When TaV6Al (space group No. 38) is calculated with r2SCAN meta-GGA, the E_hull is 109 meV per atom, the cohesive energy (E_coh) is 5.03 eV/atom, the density of states at the Fermi energy is 1.05 per eV per atom, the band-structure Sommerfeld coefficient γ_band is 19.76 mJ/(mol K²), the density ρ is 7.51 g cm⁻³ and the heat of formation with spin-orbit effects included is -0.083 eV/atom.
We ran r2SCAN meta-GGA on Ta2WRh (space group No. 123) and found that its E_hull is 30 meV per atom, its cohesive energy (E_coh) is 7.63 eV/atom, its density of states at the Fermi energy is 0.65 per eV per atom, its band-structure Sommerfeld coefficient γ_band is 6.08 mJ/(mol K²), its density ρ is 16.46 g cm⁻³ and its heat of formation with spin-orbit effects included is -0.303 eV/atom.
When Ba2Pt4Zn3Ge (space group P-4m2) is calculated with r2SCAN meta-GGA, the E_hull is 94 meV per atom, the cohesive energy (E_coh) is 4.23 eV/atom, the density of states at the Fermi energy is 0.55 per eV per atom, the band-structure Sommerfeld coefficient γ_band is 12.9 mJ/(mol K²), the density ρ is 10.59 g cm⁻³ and the heat of formation with spin-orbit effects included is -0.686 eV/atom.
When BiInS2 (space group No. 12) is calculated with r2SCAN+rVV10, the E_hull is 32 meV per atom, the cohesive energy (E_coh) is 3.39 eV/atom, the density of states at the Fermi energy is 0.03 per eV per atom, the band-structure Sommerfeld coefficient γ_band is 0.28 mJ/(mol K²), the density ρ is 6.05 g cm⁻³ and the heat of formation with spin-orbit effects included is -0.529 eV/atom.
We ran r2SCAN meta-GGA on Ba2Rh4Si5 (space group No. 63) and found that its E_hull is 65 meV per atom, its cohesive energy (E_coh) is 5.28 eV/atom, its density of states at the Fermi energy is 0.18 per eV per atom, its band-structure Sommerfeld coefficient γ_band is 4.7 mJ/(mol K²) and its density ρ is 6.59 g cm⁻³.
When Ba3Al (space group No. 63) is calculated with r2SCAN meta-GGA, the E_hull is 61 meV per atom, the cohesive energy (E_coh) is 2.50 eV/atom, the density of states at the Fermi energy is 0.70 per eV per atom, the band-structure Sommerfeld coefficient γ_band is 6.56 mJ/(mol K²) and the density ρ is 3.56 g cm⁻³.
When Mg2ZrPt (space group No. 63) is calculated with r2SCAN meta-GGA, the E_hull is 81 meV per atom, the cohesive energy (E_coh) is 4.26 eV/atom, the density of states at the Fermi energy is 0.56 per eV per atom, the band-structure Sommerfeld coefficient γ_band is 5.28 mJ/(mol K²), the density ρ is 7.00 g cm⁻³ and the heat of formation with spin-orbit effects included is -0.562 eV/atom.
When TaV5C3 (space group No. 12) is calculated with r2SCAN meta-GGA, the E_hull is 109 meV per atom, the cohesive energy (E_coh) is 6.50 eV/atom, the density of states at the Fermi energy is 0.65 per eV per atom, the band-structure Sommerfeld coefficient γ_band is 13.68 mJ/(mol K²), the density ρ is 7.52 g cm⁻³ and the heat of formation with spin-orbit effects included is -0.485 eV/atom.
When Y5HgSe4 (space group I4/m) is calculated with r2SCAN+rVV10, the E_hull is 0.0 meV per atom, the cohesive energy (E_coh) is 5.11 eV/atom, the density of states at the Fermi energy is 0.32 per eV per atom, the band-structure Sommerfeld coefficient γ_band is 7.5 mJ/(mol K²), the density ρ is 6.48 g cm⁻³ and the heat of formation with spin-orbit effects included is -1.810 eV/atom.
When Zn2InGa2 (space group I4/mmm) is calculated with r2SCAN meta-GGA, the E_hull is 58 meV per atom, the cohesive energy (E_coh) is 2.15 eV/atom, the density of states at the Fermi energy is 0.28 per eV per atom, the band-structure Sommerfeld coefficient γ_band is 3.35 mJ/(mol K²) and the density ρ is 6.85 g cm⁻³.
When Hf2NiSb (space group No. 11) is calculated with r2SCAN meta-GGA, the E_hull is 32 meV per atom, the cohesive energy (E_coh) is 5.54 eV/atom, the density of states at the Fermi energy is 0.68 per eV per atom, the band-structure Sommerfeld coefficient γ_band is 6.40 mJ/(mol K²), the density ρ is 11.61 g cm⁻³ and the heat of formation with spin-orbit effects included is -0.558 eV/atom.
We ran r2SCAN meta-GGA on CsIrPoO6 (space group No. 74) and found that its E_hull is 40 meV per atom, its cohesive energy (E_coh) is 4.01 eV/atom, its density of states at the Fermi energy is 0.22 per eV per atom, its band-structure Sommerfeld coefficient γ_band is 4.59 mJ/(mol K²), its density ρ is 7.22 g cm⁻³ and its heat of formation with spin-orbit effects included is -0.939 eV/atom.
When Cs3Au3Ga (space group No. 12) is calculated with r2SCAN meta-GGA, the E_hull is 40 meV per atom, the cohesive energy (E_coh) is 2.48 eV/atom, the density of states at the Fermi energy is 0.38 per eV per atom, the band-structure Sommerfeld coefficient γ_band is 6.30 mJ/(mol K²), the density ρ is 6.85 g cm⁻³ and the heat of formation with spin-orbit effects included is -0.300 eV/atom.
We ran r2SCAN+rVV10 on BaAuSe2 (space group No. 99) and found that its E_hull is 67 meV per atom, its cohesive energy (E_coh) is 4.04 eV/atom, its density of states at the Fermi energy is 0.18 per eV per atom, its band-structure Sommerfeld coefficient γ_band is 1.68 mJ/(mol K²), its density ρ is 7.20 g cm⁻³ and its heat of formation with spin-orbit effects included is -1.167 eV/atom.
We ran r2SCAN meta-GGA on CrFe2GaN (space group No. 12) and found that its E_hull is 257 meV per atom, its cohesive energy (E_coh) is 4.25 eV/atom, its density of states at the Fermi energy is 0.41 per eV per atom, its band-structure Sommerfeld coefficient γ_band is 4.80 mJ/(mol K²) and its density ρ is 7.08 g cm⁻³.
We ran r2SCAN meta-GGA on RhPd2Ag (space group No. 166) and found that its E_hull is 78 meV per atom, its cohesive energy (E_coh) is 4.09 eV/atom, its density of states at the Fermi energy is 0.98 per eV per atom, its band-structure Sommerfeld coefficient γ_band is 9.28 mJ/(mol K²) and its density ρ is 11.54 g cm⁻³.